Simulation summary

B33 HfPt | r2SCAN+D3 | volume of the unit cell 147.4 Å³ | number of atoms in the cell 8
orthorhombic bismuth tantalate | HSE06 | volume of the unit cell 333.4 Å³ | number of atoms in the cell 24
Sc8RuPtPd4Zn2 (C2/m) | SevenNet-l3i5 (machine-learned potential) | volume of the unit cell 581.2 Å³ | number of atoms in the cell 32
RbPb2ClF4 (Amm2) | HSEsol | volume of the unit cell 342.9 Å³ | number of formula units Z 2
CsKAg2O4 (C2) | SCAN+rVV10 | volume of the unit cell 353.8 Å³ | number of formula units Z 2
SiGe (P-6m2) | WC | volume of the unit cell 171.3 Å³ | number of formula units Z 4 | volume per atom 21.41 Å³
Hf2Si3C5 (I-4m2) | LDA | volume of the unit cell (Z = 2) 242.7 Å³
Bi8W4Te2O29 (P1) | r2SCAN+U | volume of the unit cell (43 atoms) 594.7 Å³